Within rev-vdW-DF2, LaHf2Zn3In6 (No. 12) is found to have a volume of 21.4 A^3/atom.

Within DFT-r2SCAN, a random solid solution of Fe0.5Mn0.5Pt (No. 123) (remark: One of its two starts of the spins gave no result, and may have been far lower, so its energies are only upper limits) is found to have a volume of 14.4 A^3/atom.

Within r2SCAN+U, K2Cu3PdF12 (No. 5) is found to have a volume of 15.4 A^3/atom.

Within DFT-r2SCAN, Au14SnAs (No. 38) is found to have a volume of 18.0 A^3/atom.